DFT-PBEsol predicts that BaBiO3 [R3] has a cell volume V (hexagonal axes) of 536.9 Å³ and a number of atoms in the cell of 30.
DFT-r2SCAN predicts that AuMgPdTi [F-43m] has a cell volume V (Z = 4) of 261.8 Å³.
DFT-PBEsol predicts that rocksalt lead(II) selenide [Fm-3m] has a volume of the unit cell of 227.2 Å³ and a number of formula units Z of 4.
DFT-r2SCAN predicts that Co3GaGe2V2W [Imm2] has a volume of the conventional unit cell of 251.6 Å³, a number of atoms in the cell of 18 and a volume per atom of 13.98 Å³.
MACE-MPA-0 (machine-learned potential) gives CrFe5V [I4mm] a conventional cell volume of 168.3 Å³, a number of formula units Z of 2 and a volume per atom of 12.02 Å³.
DFT-r2SCAN predicts that RuNiF6 [R-3] has a unit cell volume (hexagonal axes, 24 atoms) of 288.0 Å³ and a volume per atom of 12.00 Å³.
DFT-r2SCAN gives BaCrO6SrTa [F-43m] (remark: not the ground state) a unit cell volume (40 atoms) of 507.4 Å³.
r2SCAN-L gives cubic hafnia [Fm-3m] a cell volume V (12 atoms) of 128.3 Å³ and a volume per atom of 10.69 Å³.
DFT-r2SCAN gives B2Mo3 [P4/mbm] a cell volume V (10 atoms) of 113.7 Å³ and a volume per atom of 11.37 Å³.
MACE-MPA-0 (machine-learned potential) gives Fe3Pt3V2 [C222] a unit-cell volume (Z = 2) of 218.3 Å³ and a volume per atom of 13.64 Å³.
PBE+D3(BJ) predicts that α-platinum(IV) oxide [P-3m1] has a conventional cell volume (3 atoms) of 35.49 Å³.
DFT-PBEsol predicts that Co9Si4V3 [Pm-3m] has a unit-cell volume of 173.4 Å³ and a number of atoms in the cell of 16.
MACE-MPA-0 (machine-learned potential) gives AlGaIn2O6 [R3] a cell volume (hexagonal axes) of 329.8 Å³ and a number of atoms in the cell of 30.
DFT-r2SCAN gives MgCoSi [Pnma] a cell volume of 164.4 Å³, a number of formula units Z of 4 and a volume per atom of 13.70 Å³.
DFT-r2SCAN predicts that WP2 [Cmc21] has a unit-cell volume (12 atoms) of 177.5 Å³.
DFT-r2SCAN gives Zn3Sn3Se5Te [C2/m] a volume of the conventional unit cell (Z = 2) of 573.1 Å³.